Computed values

We ran HSE06+SOC on electrons in the conduction band of CuHg<sub>2</sub>GaS<sub>4</sub> (I-4, #82) and found that its Seebeck coefficient α for a doping density of 1e+18/cm³ at 900 K is -372 μV/K, its Seebeck coefficient α for a doping density of 1e+19/cm³ at 900 K is -191 μV/K and its Seebeck coefficient α for a doping density of 1e+20/cm³ at 900 K is -69 μV/K.

When tetragonal CaLi₂PuS₄ (I4̄m2) is calculated with r²SCAN, the mean Bader basin volume V<sub>Bader</sub> of Li is 4.1 Å³, the mean Bader basin volume V<sub>Bader</sub> of Ca is 12.6 Å³, the mean Bader basin volume V<sub>Bader</sub> of Pu is 18.7 Å³ and the mean Bader basin volume V<sub>Bader</sub> of S is 32.0 Å³.

We ran HSE06 on Sr<sub>3</sub>MnTiO<sub>7</sub> (I4mm, #107) and found that its magnitude of the largest Mn magnetic moment within atomic spheres is 2.60 μB.

We ran rVV10 on a sheet of Tl2ZrBr6 (R-3) (2 layers) and found that its cleavage energy E<sub>cl</sub> is 0.31 J m⁻².

We ran r²SCAN on Ca<sub>6</sub>In<sub>5</sub>Sn (Cmmm, #65) and found that its 3d-projected local density of states at the Fermi level per eV per calcium atom is 0.31, its 5s-projected local density of states at the Fermi level per eV per indium atom is 0.057, its 5p-projected local density of states at the Fermi level per eV per indium atom is 0.48, its 5s-projected local density of states at the Fermi level per eV per tin atom is 0.038 and its 5p-projected local density of states at the Fermi level per eV per tin atom is 0.54.

When ZrTe<sub>3</sub> (P2<sub>1</sub>/m, #11) (evaluated at temperature T = 300 K) is calculated with r2SCAN+rVV10, the 100 × F<sub>cubic</sub>/F<sub>harmonic</sub> at classical thermal displacements is 19, the percentage contribution of four-phonon processes to the scattering of heat-carrying phonons is 5 and the 100 × κ<sub>C</sub>/(κ<sub>P</sub> + κ<sub>C</sub>) is 2.

When the H<sub>i</sub> defect in BaPtCl<sub>6</sub> (C2/c, #15) is calculated with r2SCAN+rVV10 with HSE06 band edges, the no-phonon line energy for hole trapping by the defect in charge state 0 is 2.19 eV, the lattice relaxation energy for hole capture by the 0 charge state is 1.03 eV, the avg. phonon energy (h⁺ capture at q = 0) is 33 meV, the classical barrier ΔE<sub>b</sub> for non-radiative hole capture in the 0 charge state is 0.33 eV, the photoluminescence peak energy for radiative recombination of a valence-band hole with the defect in charge state 0 is 1.16 eV and the photoluminescence linewidth at room temperature for recombination of a valence-band hole with the defect in charge state 0 is 0.58 eV.

When LaTaNbRu<sub>2</sub> (I-4m2, #119) is calculated with r²SCAN, the La 5d electron count per atom (filled states) is 2.1, the occupied La 5d band center relative to the Fermi level is -2.06 eV, the La 4f electron count per atom (filled states) is 0.2, the occupied La 4f band center relative to the Fermi level is -1.71 eV, the Ta 5d electron count per atom (filled states) is 3.8 and the occupied Ta 5d band center relative to the Fermi level is -2.40 eV.

We ran r²SCAN on Hf<sub>5</sub>O<sub>2</sub>N<sub>5</sub> (Cm, #8) and found that its mean Bader charge on hafnium atoms is 2.38 e, its mean Bader charge on oxygen atoms is -1.42 e and its mean Bader charge on nitrogen atoms is -1.81 e.

We ran r²SCAN on BaHgS<sub>2</sub> (Pmc2<sub>1</sub>, #26) and found that its E<sub>coh</sub> is 3.49 eV/atom.

We ran HSE06 with r2SCAN's spin-orbit shift on the 2D heterostructure WSeTe/MoSSe and found that its calculated E<sub>g</sub>(MoSSe) is 1.94 eV and its calculated E<sub>g</sub>(WSeTe) is 1.49 eV.

We ran r2SCAN+rVV10 on Cd3(TeO3)2Br2 (C2/m) and found that its formation energy per atom is -1.19 eV/atom.

We ran r²SCAN on In<sub>2</sub>TeSe (Fmmm, #69) and found that its volume is 31.1 Å³/atom.

We ran r2SCAN+rVV10 on La2CuSe4 (P21/m) and found that its calculated energy gap is 0.00 eV.

When Ag<sub>2</sub>Al<sub>5</sub> (R-3m, #166) is calculated with r²SCAN, the formation energy per atom is -0.01 eV/atom.

We ran r²SCAN on Co2Ga2Sn (P-3m1) and found that its abs(C<sub>Q</sub>) for Ga is 38.3 MHz, its highest nuclear quadrupole resonance frequency of gallium is 19.1 MHz, its electric field gradient V<sub>zz</sub> at Sn is 26.6 ×10²¹ V/m² and its η of the EFG at Sn is 0.03.

We ran r²SCAN on Sc<sub>6</sub>GaAl<sub>2</sub> (P4<sub>2</sub>/mnm, #136) and found that its formation energy per atom is -0.37 eV/atom.

We ran PET-OMat-S (machine-learned potential) on ZrHfPt (P4/nmm) (on the lattice of ZrTiPt) and found that its lowest zone-center optical phonon frequency (negative if imaginary) is 81.22 cm^-1.

When Au<sub>2</sub>SnSb<sub>2</sub> (R-3m, #166) is calculated with r²SCAN, the volume is 24.1 Å³/atom.

We ran r²SCAN on NiAu<sub>2</sub>Ag (Cm, #8) and found that its formation energy per atom is 0.13 eV/atom.

When Fm-3m Na2Te(110) on I41/amd TiO2(101) is calculated with r2SCAN+rVV10, the work per unit area to separate the interface into two free surfaces is 0.70 J m⁻², the minimum distance across the interface d<sub>min</sub> is 2.22 Å and the interfacial dipole energy is -0.72 eV.

When alpha-Mg3Bi2 (P-3m1) is calculated with HSE06+D3, the calculated energy gap is 0.29 eV. As measured, Mg3Bi2 (amorphous) has an optical gap of 0.26 eV (film, 85 K, as deposited, unannealed, optical absorption).

We ran r²SCAN on CeNiGa<sub>2</sub> (Cmmm, #65) and found that its Ce 5d electron count per atom (filled states) is 2.2, its occupied Ce 5d band center relative to the Fermi level is -2.22 eV, its Ce 4f electron count per atom (filled states) is 1.1, its occupied Ce 4f band center relative to the Fermi level is -0.34 eV, its Ni 3d electron count per atom (filled states) is 8.8 and its occupied Ni 3d band center relative to the Fermi level is -2.03 eV.

When Mn<sub>2</sub>Co<sub>2</sub>Pd<sub>2</sub>GaAl (P-4m2, #115) is calculated with r²SCAN, the ε<sub>2</sub> at 3 eV excluding the intraband (Drude) term is 12 and the ε<sub>2</sub> at 5 eV excluding the intraband (Drude) term is 6.5.

When ScNi<sub>3</sub>As<sub>2</sub> (C2/m, #12) is calculated with r²SCAN, the mean Bader charge on scandium atoms is 1.62 e, the mean Bader charge on nickel atoms is -0.08 e and the mean Bader charge on arsenic atoms is -0.69 e.

When Cu(NO3)2 (P-1) (at 300 K) is calculated with r2SCAN+rVV10, the phonon frequency below which 50% of the heat is carried for a grain size of 100 nm is 71 cm^-1 and the phonon frequency below which 90% of the heat is carried for a grain size of 100 nm is 177 cm^-1.

When Sn2TaSe4Te2 (C2/m) (+0.5% biaxial strain in the (001) plane) is calculated with rVV10, the near-Fermi-level density of states (DOS, window half-width ≈ 0.2 eV) is 0.504 states/eV per atom, the strain energy E<sub>s</sub> is 0.228 meV per atom and the average in-plane stress (tensile positive) is 0.240 GPa.

We ran r2SCAN's bands fitted to HSE06's (with spin-orbit coupling) on AgAuSiSe<sub>3</sub> (P2<sub>1</sub>/c, #14) and found that its bandgap of the input band structure (HSE06 with SOC) is 1.92 eV.

We ran r2SCAN+rVV10 on LaAgSb (P6<sub>3</sub>/mmc, #194) and found that its volume is 26.9 Å³/atom.

When BaAg<sub>3</sub>As<sub>2</sub> (C2/m, #12) is calculated with r²SCAN, the formation energy per atom is -0.48 eV/atom.

We ran PBEsol on Zr<sub>2</sub>In<sub>2</sub>C (R-3m, #166) and found that its formation energy per atom is -0.60 eV/atom.

We ran r²SCAN on La<sub>2</sub>Rh<sub>4</sub>Ge<sub>3</sub>As (P-4m2, #115) and found that its volume-normalized absorption cross section of a small nanosphere in water (400–700 nm) is 19 μm²/μm³ and its volume-normalized absorption cross section of a small nanosphere in water (700–1350 nm) is 6.2 μm²/μm³.